Calculated properties

Compound  Symmetry  Theory  Magnetisation [T]  Spin polarisation at Fermi level [%]
Ca6Zn2O (calcium zinc oxide)  P21/c  r2SCAN  0.003  -6
V-W-Ru compound V4WRu5  P4/mmm  r2SCAN  0.20  61